| crystal | functional | work of separation W_sep [J m⁻²] | shortest interfacial contact distance [Å] | V_CPD [eV] |
|---|---|---|---|---|
| Cu (111) (Fm-3m) with a Sc5Si3 (0001) (P63/mcm) overlayer | r2SCAN+rVV10 | 2.80 | 2.33 | -0.707 |